Calculated properties

Within DFT (r2SCAN), PaCsF6 (R-3, no. 148) is found to have a rms displacement at 298 K (Cs, c) of 0.205 Å, a rms displacement at 298 K (Cs, perpendicular to c) of 0.172 Å, a rms displacement at 298 K (Pa, c) of 0.188 Å, a rms displacement at 298 K (Pa, perpendicular to c) of 0.159 Å, a rms displacement at 298 K (F, c) of 0.242 Å and a rms displacement at 298 K (F, perpendicular to c) of 0.198 Å.
Within r2SCAN+rVV10, wurtzite InSb (P63mc, no. 186) (at 600 K) is found to have a lattice thermal conductivity of 4.5 W/(m K), an isotopically pure lattice thermal conductivity of 4.5 W/(m K), a lattice thermal conductivity in 100 nm grains of 2.6 W/(m K), a lattice thermal diffusivity of 3.8 mm²/s, an isochoric heat capacity of 1.19 MJ/(m³ K) and a heat capacity weighted anharmonic linewidth percent of frequency of 2.9.